First-principles data

Formula, Space group, Case, Functional, Result
Ti₃BeB₅, Amm2, temperature: 300, "PET-OMAD, anharmonic (SCPH), at 300 K, on a structure that the potential relaxed and DFT didn't", "MLIP-based SCPH volume V at T = 300 K 8.85 Å^3/atom; lattice vibrational entropy at T = 300 K (SCPH, ML force field) 90.9 J/(mol K)"
CrPtB, Cmcm, -, DFT-r2SCAN, energy above the convex hull 44 meV atom⁻¹; energy of cohesion 5.47 eV atom⁻¹; density of states at the Fermi level 0.42 per eV per atom; band-structure Sommerfeld coefficient γ_band 2.97 mJ/(mol K²); density 12.63 g cm⁻³; formation enthalpy with spin-orbit coupling -0.336 eV atom⁻¹
ZrGe2N4, Pm, -, "PET-MAD, harmonic, at constant volume, on a structure that the potential relaxed and DFT didn't", MLIP harmonic CV(298 K) 121.1 J/(mol K)
Ru₂MoGa, Fm3̄m, -, DFT-r2SCAN, energy above the convex hull 63 meV atom⁻¹; energy of cohesion 5.44 eV atom⁻¹; density of states at the Fermi level 0.54 per eV per atom; band-structure Sommerfeld coefficient γ_band 5.12 mJ/(mol K²); density 10.79 g cm⁻³
Ba₂Au₅Bi₃, Ibam, -, r2SCAN+rVV10, energy above the convex hull 47 meV atom⁻¹; energy of cohesion 3.63 eV atom⁻¹; density of states at the Fermi level 0.31 per eV per atom; band-structure Sommerfeld coefficient γ_band 7.3 mJ/(mol K²); density 11.5 g cm⁻³; formation enthalpy with spin-orbit coupling -0.488 eV atom⁻¹
Ge4TeSe3, R3m, -, DFT-PBEsol, isobaric heat capacity at 300 K 196.56 J/(mol K); third-law entropy at 298.15 K 338.24 J/(mol K)
Ca₂ZnBiN, P4/mmm, -, DFT-r2SCAN, energy above the convex hull 59 meV atom⁻¹; energy of cohesion 3.33 eV atom⁻¹; density of states at the Fermi level 0.11 per eV per atom; band-structure Sommerfeld coefficient γ_band 1.25 mJ/(mol K²); density 5.94 g cm⁻³; formation enthalpy with spin-orbit coupling -0.789 eV atom⁻¹
ZrFe₂GeC, Cmcm, -, DFT-r2SCAN, energy above the convex hull 131 meV atom⁻¹; energy of cohesion 5.61 eV atom⁻¹; density of states at the Fermi level 0.30 per eV per atom; band-structure Sommerfeld coefficient γ_band 3.50 mJ/(mol K²); density 7.26 g cm⁻³
BaGaH5, P21, -, DFT-r2SCAN, molar heat capacity at constant volume at 50 K 30.8 J/(mol K); molar heat capacity at constant volume at 100 K 49.7 J/(mol K); molar heat capacity at constant volume at 200 K 73.5 J/(mol K); molar heat capacity at constant volume at 298 K 94.5 J/(mol K); molar heat capacity at constant volume at 600 K 132.3 J/(mol K); molar heat capacity at constant volume at 1000 K 153.3 J/(mol K)
MnIn₂AlSe₆, C2/c, -, r2SCAN+rVV10, energy above the convex hull 83 meV atom⁻¹; energy of cohesion 3.58 eV atom⁻¹; density of states at the Fermi level 0.09 per eV per atom; band-structure Sommerfeld coefficient γ_band 2.0 mJ/(mol K²); density 5.36 g cm⁻³
compound FeZn₁₃, -, -, DFT-r2SCAN, relative formation volume -1.12 %; formation energy relative to the pure elements -12.77 kJ/mol; energy with respect to the most stable combination of other phases -12.7 kJ/mol; Young's modulus 89.7 GPa; bulk modulus B 87 GPa; elastic shear modulus 34 GPa
SrPdBN, P4/nmm, -, DFT-r2SCAN, energy above the convex hull 17 meV atom⁻¹; energy of cohesion 5.21 eV atom⁻¹; density of states at the Fermi level 0.05 per eV per atom; band-structure Sommerfeld coefficient γ_band 0.44 mJ/(mol K²); density 6.13 g cm⁻³
Ni₅LiP, P4/mmm, -, PBEsol+DMFT, Sommerfeld parameter γ 29.820 mJ/(mol K²)
TaIrB, Pmma, -, DFT-r2SCAN, energy above the convex hull 95 meV atom⁻¹; energy of cohesion 7.77 eV atom⁻¹; density of states at the Fermi level 0.33 per eV per atom; band-structure Sommerfeld coefficient γ_band 2.34 mJ/(mol K²); density 17.12 g cm⁻³; formation enthalpy with spin-orbit coupling -0.684 eV atom⁻¹
PBrCl4, P4/nmm, -, "r2SCAN+rVV10, harmonic", ratio of the frequencies just above and just below the lowest phonon gap in r2SCAN (1 for a gapless spectrum) 1.51; ZPVE (r²SCAN) 40.4 meV atom⁻¹; DFT (r2SCAN) vibrational entropy at T = 298 K 213.6 J/(mol K)
RuIrGa₂, P4/mmm, -, PBEsol+DMFT, Sommerfeld parameter γ 2.848 mJ/(mol K²)